AuCrO2 (gold chromium oxide) in P6_3/mmc
functional: LAK
remark: not the ground state
unit-cell volume: 101.2 Å³
number of formula units Z: 2
volume per atom: 12.65 Å³

GaSe (gallium selenide) in C2/m
functional: optB88-vdW
unit-cell volume (Z = 4): 209.2 Å³

KNa2NiO2 (potassium sodium nickel oxide) in I4/mmm
functional: r2SCAN
volume of the unit cell (Z = 2): 194.0 Å³

LiScO2 in P41212
functional: PBEsol
unit cell volume (Z = 4): 204.7 Å³

intermetallic In2CoSn in F-43m
functional: PBEsol
unit cell volume (16 atoms): 317.8 Å³
volume per atom: 19.86 Å³

YSeS in I4/mmm
functional: r2SCAN
unit cell volume (Z = 4): 256.8 Å³
volume per atom: 21.40 Å³

intermetallic SrMg4Zr in P-6m2
functional: SevenNet-l3i5 (machine-learned potential)
conventional cell volume (12 atoms): 323.3 Å³

TiN (titanium nitride)
functional: PBEsol
cell volume (Z = 4): 74.96 Å³

Cu10SnGe (copper tin germanide) in C2/m
functional: HISS
unit cell volume: 310.6 Å³
number of atoms in the cell: 24
volume per atom: 12.94 Å³

CdSn3TeSe3 in Amm2
functional: PBEsol
cell volume (16 atoms): 424.3 Å³

IrRuPtNiSi4 in Ima2
functional: r2SCAN
unit cell volume (Z = 4): 420.2 Å³

MgBe4CdAs4 in R-3m
functional: HSE06
conventional cell volume (hexagonal axes): 537.9 Å³
number of atoms in the cell: 30